Calculated properties

We ran v2-sregTM on monoclinic CaSn$_{2}$O$_{5}$ (calcium tin oxide) (C2/c, monoclinic) and found that its hole mass (harmonic mean over directions) is 2.164 m_e. When monoclinic Ba$_{2}$AuP$_{3}$ (barium gold phosphide) (P2$_{1}$/c, monoclinic) is calculated with r2SCAN+rVV10, the formation energy is -1.03 eV per atom. We ran r2SCAN+rVV10 on monoclinic CrSnTe$_{3}$ (chromium tin telluride) (P2$_{1}$/m, monoclinic) and found that its computed band gap is 0.00 eV. When triclinic C$_{20}$H$_{13}$Br$_{2}$P (P$\bar{1}$, triclinic) is calculated with r2SCAN+D3(BJ) (remark: doubtful: the cell isn't fully relaxed), the mean electron effective mass is 2.29 electron masses. We ran r²SCAN on rhombohedral Mn$_{4}$FeCo$_{10}$Si$_{5}$ (manganese iron cobalt silicide) (R$\bar{3}$m, rhombohedral) and found that its bulk modulus is 236 GPa. We ran r2SCAN+rVV10 on Ba2MnTe3 (Pnma) and found that its distance to the next valence band of its spin is 0.00 eV. When CaRhSb2 (P4/nmm) is calculated with r²SCAN, the width of hyperbolic range is 0.41 eV and the mean interband ε2 from 800 to 2500 nm is 27. We ran HSE on monoclinic CoMnO$_{4}$ (cobalt manganese oxide) (P2/m, monoclinic) and found that its computed least direct gap is 2.62 eV. When mobile electrons in triclinic C$_{4}$H$_{5}$ON$_{2}$I (P$\bar{1}$, triclinic) is calculated with HSE06+SOC, the Seebeck coefficient at 300 K (doping 1e+18 per cm³) is -654 μV/K, the Seebeck coefficient at 300 K (doping 1e+19 per cm³) is -456 μV/K, the Seebeck coefficient at 300 K (doping 1e+20 per cm³) is -261 μV/K and the Seebeck coefficient at 300 K (doping 1e+21 per cm³) is -87 μV/K. We ran r2SCAN+U shifted to the HSE06 gap on MnP4O12 (P21) and found that its computed onset above band gap is 0.44 eV, its onset of direct absorption at 10 per μm is 3.41 eV, its direct absorption at 589 nm is 0.00 per μm and its efficiency of an ideal solar cell 0.5 μm thick by direct absorption is 4.5 %. When tetragonal Mg$_{2}$Hf$_{2}$Ti intermetallic (I4/mmm, tetragonal) is calculated with GGA-PBEsol, the bulk modulus is 72 GPa. When orthorhombic Sc$_{6}$Fe$_{2}$Pd intermetallic (Immm, orthorhombic) is calculated with r²SCAN, the computed band gap is 0.00 eV.